Calculated properties

According to r²SCAN, Zr2Ga3Al3 in Pmmm has a volume of 17 Å³ per atom.
At the r²SCAN level, the XPS Se 3d signal of hafnium triselenide in No. 11 (reference: 2H-NbSe2, in space group 194) shows a binding energy from the valence band top of 53.78 eV, a binding energy shift of 0.68 eV, an initial state part of the shift of 0.15 eV and a screening part of the shift of 0.53 eV.
According to r2SCAN+U shifted to the HSE06 gap, vanadium(IV) oxide in No. 62 has a refractive index at 589 nm (along a) of 2.34, a refractive index at 589 nm (along b) of 2.07 and a refractive index at 589 nm (along c) of 2.48. When VO2 (P21/c) is measured, the refractive index is 2.76 (at 3400 nm).
According to GW (G0W0 from r2SCAN), a substitutional S impurity at the F site (S$_{\mathrm{F}}$) in Ag$_{2}$H$_{2}$OFI in No. 4 (1-in-4 replacement) has a theoretical gap between filled and empty levels of 1.255 eV.
At the r2SCAN+U level, NiCo$_{2}$F$_{6}$ in No. 136 shows a vibrational free energy (50 K) of 51 meV/atom, a vibrational free energy (100 K) of 50 meV/atom, a vibrational free energy (200 K) of 39 meV/atom, a vibrational free energy (298 K) of 20 meV/atom, a vibrational free energy (600 K) of -79 meV/atom and a vibrational free energy (1000 K) of -267 meV/atom.
At the r²SCAN level, Mn$_{2}$BiSb in No. 99 shows a shear modulus of 8 GPa and a Young's modulus of 20 GPa.
At the r²SCAN level, PbMg$_{4}$S$_{3}$Se$_{2}$ in No. 107 shows a density of 4.261 g/cm³, a mean distance to the nearest neighbour of 2.588 Å, a lattice constant a of 3.710 Å, a lattice constant c of 31.62 Å and a mean distance from the Mg site to its 6 nearest neighbours of 2.685 Å.
According to r2SCAN+U+rVV10, GeVI$_{4}$ in No. 12 has a band centre from the valence band top (filled shells, I 5p) of -2.75 eV.
According to r2SCAN+rVV10, Na$_{2}$LiBr$_{3}$ in No. 71 has an energy above hull of 13 meV/atom, a cohesive energy of 3.15 eV/atom and a density of 3.39 g/cm³.
According to MACE-MPA-0+D3(BJ) (machine-learned potential), Rb$_{3}$ReO$_{4}$ in No. 44 has a volume of 22 Å³ per atom.
According to r²SCAN, Pd$_{5}$TlAs in No. 123 has a net moment of 0.0 μB per atom.
At the HSE06 level, silicon(IV) oxide in No. 14 (biaxial ε$_{∥}$ = -2%, (001) plane) shows a theoretical band gap of 7.6 eV. Experimentally, unstrained SiO2 (amorphous) has a band gap of 8.8 eV (photoconductivity threshold taken as the gap).
According to r²SCAN, Hf5BN4 in I4/m has a mean phonon frequency (Hf) of 143 cm-1, a mean phonon frequency (B) of 661 cm-1 and a mean phonon frequency (N) of 477 cm-1.
According to r2SCAN+rVV10, PtAu$_{2}$F$_{8}$ in No. 2 (at T = 300 K) has a median speed (heat carriers along the best direction) of 1.4 km/s and a median lifetime (heat carriers along the best direction) of 6.3 ps.
At the r²SCAN level, LiBi4Nb3O14 in C2/c shows a distance to the next valence band of 0.00 eV.
According to HSE06, Pb2SnSTe2 in P3m1 has a theoretical smallest direct gap of 0.821 eV.